Calculated properties

With r²SCANh, we obtain for Tl2BaHgF6 [R-3] a unit-cell volume (hexagonal axes, 30 atoms) of 616.5 Å³.
Calculations on Ga₆P₅As [P3m1, #156] with DFT (PBE) yield a unit-cell volume of 255.6 Å³ and a number of atoms in the cell of 12.
Calculations on RbLiCrO₄ [P31c, #159] with PET-MAD-S 1.6 (machine-learned potential) yield a unit-cell volume (14 atoms) of 228.4 Å³ and a volume per atom of 16.31 Å³.
With DFT (PBE), we obtain for BeAl₂Ni₃ [P-3m1, #164] a unit-cell volume (Z = 1) of 67.03 Å³.
With DFT (PBEsol), we obtain for Sc₂NiIr [Cmmm, #65] (remark: doubtful: it relaxed to a cell whose proportions differ from the given one's by over 8%) a unit-cell volume of 126.5 Å³ and a number of atoms in the cell of 8.
With hybrid DFT (HSE06), we obtain for Al5As2Sb3 [R-3m] a unit-cell volume (hexagonal axes) of 633.2 Å³, a number of formula units Z of 3 and a volume per atom of 21.11 Å³.
Calculations on Hf₆GeAs₂ [P-62m, #189] with DFT (PBEsol) yield a unit-cell volume (9 atoms) of 168.7 Å³.
Calculations on zinc telluride [F-43m, #216] with PET-OMat-S (machine-learned potential) yield a unit-cell volume of 236.3 Å³ and a number of formula units Z of 4.
With r²SCAN+U+rVV10, we obtain for In2V2O7 [Fd-3m] a unit-cell volume (Z = 8) of 946.9 Å³.
Calculations on Ti₃Nb₂Tc [Cmmm, #65] with DFT (r2SCAN) yield a unit-cell volume of 200.2 Å³ and a number of atoms in the cell of 12.
With r²SCAN+U, we obtain for FeScRuO5 [C2/m] a unit-cell volume (32 atoms) of 358.4 Å³.
Calculations on LaMgGa₂Al [I-4m2, #119] with PET-OMat-S (machine-learned potential) yield a unit-cell volume of 216.6 Å³ and a number of formula units Z of 2.
With DFT (r2SCAN), we obtain for TiPd₃Cd₂H [P4/mmm, #123] a unit-cell volume of 100.9 Å³, a number of formula units Z of 1 and a volume per atom of 14.42 Å³.
With DFT (r2SCAN), we obtain for Ca₂ScRuO₆ [C2/m, #12] a unit-cell volume (20 atoms) of 240.3 Å³.
Calculations on MnNi₃O₄ [P2/m, #10] with SevenNet-l3i5 (machine-learned potential) yield a unit-cell volume of 79.02 Å³, a number of formula units Z of 1 and a volume per atom of 9.877 Å³.
With MACE-MPA-0 (machine-learned potential), we obtain for CoIrNiSi₆ [P3m1, #156] a unit-cell volume of 125.9 Å³ and a number of atoms in the cell of 9.
With MACE-MPA-0 (machine-learned potential), we obtain for PbCd₃Se₂Te₂ [Cm, #8] a unit-cell volume (16 atoms) of 560.4 Å³ and a volume per atom of 35.03 Å³.
With PBE+D3(BJ), we obtain for willemite-II silicon nitride a unit-cell volume of 270.4 Å³ and a number of atoms in the cell of 28.
With vdW-DF-cx, we obtain for KTlAl₂H₈ [Cmmm, #65] a unit-cell volume (Z = 2) of 283.4 Å³.
With Vashishta (force field), we obtain for alpha-cristobalite silica a unit-cell volume (12 atoms) of 162.5 Å³ and a volume per atom of 13.55 Å³.
Calculations on ScAuAl₂ [Cmcm, #63] with DFT (r2SCAN) yield a unit-cell volume of 288.5 Å³ and a number of formula units Z of 4.
With PBE+U, we obtain for Cs₂K₄Co₂O₅ [P4₂/mnm, #136] a unit-cell volume of 565.0 Å³ and a number of formula units Z of 2.
Calculations on NiRhAl2 [Fm-3m] with DFT (r2SCAN) yield a unit-cell volume (16 atoms) of 201.8 Å³.
Calculations on InAl₃ [Cmmm, #65] with WC yield a unit-cell volume (8 atoms) of 150.1 Å³ and a volume per atom of 18.77 Å³.